Calculated properties

Zr2As (space group Pnma) by r2SCAN meta-GGA -> mean Bader charge (Zr) 0.92 e, mean Bader charge (As) -1.84 e
CdAg (space group P4/nmm) by r2SCAN meta-GGA -> formation energy 0.0 eV per atom [experiment: CdAg (Pm-3m): formation enthalpy = -10.9 kJ/mol (298 K)]
ordered Hf0.25Ti0.75O2 (space group Cm), neutral oxygen monovacancy (site 5 of 8), 36-atom cell, μi = μi(pure element) by DFT (PBEsol) -> formation energy 5.9 eV
Na5Ho4Si4O16F (space group I-4) by r2SCAN meta-GGA -> static dielectric constant 11